{"compound": "Sn3In3Au4", "space_group": "P3m1", "system": "point defect Ag_Au (site 1 of 4), sublattice concentration 1/12", "method": "HSE", "substitution energy [eV]": 0.61}